Sr12MgAu5 in Immm by r2SCAN => total spin magnetic moment with spin-orbit coupling 0.44 μB per formula unit
La8Sn5S in I-4 by r2SCAN => total spin magnetic moment with spin-orbit coupling 0.94 μB per formula unit
HfNi6Al in P4/mmm by r2SCAN => total spin magnetic moment with spin-orbit coupling 0.55 μB per formula unit
RhIrAsO6 in P-31c by r2SCAN => total spin magnetic moment with spin-orbit coupling 0.48 μB per formula unit